formula	space group	theory	remark	result	experimental value
fcc Pr	Fm$\bar{3}$m, cubic	DFT (r2SCAN)	-	energy above hull 11 meV/atom; states at Fermi level 1.38 per eV per atom; unenhanced Sommerfeld coefficient 3.25 mJ/(mol K²); density 6.38 g/cm³	density 6.805 g/cm³ (β (fcc), X-ray diffraction); Pr (P63/mmc): Sommerfeld coefficient 20 mJ/(mol K²)
Gd$_{8}$Rh$_{5}$C$_{12}$	C2/m, monoclinic	DFT (r2SCAN)	-	energy above hull 0.0 meV/atom; cohesive energy 6.48 eV/atom; states at Fermi level 0.23 per eV per atom; unenhanced Sommerfeld coefficient 13.8 mJ/(mol K²); density 8.44 g/cm³	-
ScMg$_{2}$Au$_{4}$Al	R$\bar{3}$m, rhombohedral	DFT (r2SCAN)	-	energy above hull 68 meV/atom; cohesive energy 3.71 eV/atom; states at Fermi level 0.39 per eV per atom; unenhanced Sommerfeld coefficient 7.28 mJ/(mol K²); density 10.74 g/cm³; formation energy with spin-orbit coupling -0.641 eV/atom	-
a-In$_{30.9}$Ga$_{6.7}$Sn$_{2}$O$_{60.4}$	-	r2SCAN+rVV10	a learned potential made the glass	vibrational entropy at 300 K 2.63 k_B per atom; zero-point energy 62.0 meV/atom	-
HfCrCo	Imma, orthorhombic	DFT (r2SCAN)	-	energy above hull 169 meV/atom; cohesive energy 4.96 eV/atom; states at Fermi level 0.69 per eV per atom; unenhanced Sommerfeld coefficient 4.89 mJ/(mol K²); density 11.1 g/cm³; formation energy with spin-orbit coupling -0.111 eV/atom	-
TiO$_{2}$	C2/m, monoclinic	r2SCAN, harmonic	-	ratio of the lowest phonon gap's upper edge to its lower (1 if there is no gap) by r2SCAN 1; zero-point energy by r2SCAN 73.8 meV per atom; vibrational entropy at 298 K by r2SCAN 50.4 J/(mol K)	TiO2 (rutile, P42/mnm): standard entropy 49.92 J/(mol K) (298.15 K)
a-GeSbTeSe (atomic ratio Ge:Sb:Te:Se = 5:17:20:58)	-	r2SCAN+rVV10	a learned potential made the glass	vibrational entropy at 300 K 5.50 k_B per atom; zero-point energy 21.9 meV/atom	-
Sr$_{4}$HgSi	P2$_{1}$/m, monoclinic	a learned potential, harmonic, at constant volume, without any electrons' part, on a structure that the potential relaxed and DFT didn't	-	harmonic heat capacity at 298 K by a learned potential 146.4 J/(mol K)	-
FeCoGa$_{2}$	I4/mmm, tetragonal	DFT (r2SCAN)	-	energy above hull 103 meV/atom; cohesive energy 3.85 eV/atom; states at Fermi level 0.29 per eV per atom; unenhanced Sommerfeld coefficient 2.76 mJ/(mol K²); density 8.67 g/cm³	-
Hf	P6$_{3}$/mmc, hexagonal	DFT (r2SCAN)	-	isochoric heat capacity (50 K) 13.7 J/(mol K); isochoric heat capacity (100 K) 21.2 J/(mol K); isochoric heat capacity (200 K) 23.9 J/(mol K); isochoric heat capacity (298 K) 24.5 J/(mol K); isochoric heat capacity (600 K) 24.8 J/(mol K); isochoric heat capacity (1000 K) 24.9 J/(mol K)	Hf (hcp, P63/mmc): heat capacity 25.74 J/(mol K) (298.15 K)
Pt7Bi	Fm-3m	DFT (r2SCAN)	-	energy above hull 70 meV/atom; cohesive energy 5.26 eV/atom; states at Fermi level 1.20 per eV per atom; unenhanced Sommerfeld coefficient 22.56 mJ/(mol K²); density 19.97 g/cm³; formation energy with spin-orbit coupling 0.061 eV/atom	-
RhPtZnIn	Pmmm, orthorhombic	DFT (r2SCAN)	-	energy above hull 39 meV/atom; cohesive energy 4.28 eV/atom; states at Fermi level 0.24 per eV per atom; unenhanced Sommerfeld coefficient 2.28 mJ/(mol K²); density 12.88 g/cm³; formation energy with spin-orbit coupling -0.517 eV/atom	-
PdGa$_{5}$	P2$_{1}$/m, monoclinic	DFT (r2SCAN)	-	energy above hull 33 meV/atom; cohesive energy 3.25 eV/atom; states at Fermi level 0.21 per eV per atom; unenhanced Sommerfeld coefficient 3.00 mJ/(mol K²); density 7.09 g/cm³	-
CaMnO$_{2}$	Pmmn, orthorhombic	r2SCAN+U	-	isochoric heat capacity (50 K) 10.4 J/(mol K); isochoric heat capacity (100 K) 36.8 J/(mol K); isochoric heat capacity (200 K) 70.8 J/(mol K); isochoric heat capacity (298 K) 84.4 J/(mol K); isochoric heat capacity (600 K) 95.6 J/(mol K); isochoric heat capacity (1000 K) 98.4 J/(mol K)	-
ZrF	R$\bar{3}$m, rhombohedral	r2SCAN+rVV10	-	energy above hull 64 meV/atom; cohesive energy 5.92 eV/atom; states at Fermi level 0.21 per eV per atom; unenhanced Sommerfeld coefficient 1.00 mJ/(mol K²); density 5.60 g/cm³	-
AgTeCl$_{6}$	C2/m, monoclinic	r2SCAN+rVV10	-	energy above hull 54 meV/atom; cohesive energy 2.36 eV/atom; states at Fermi level 0.36 per eV per atom; unenhanced Sommerfeld coefficient 6.72 mJ/(mol K²); density 3.62 g/cm³; formation energy with spin-orbit coupling -0.657 eV/atom	-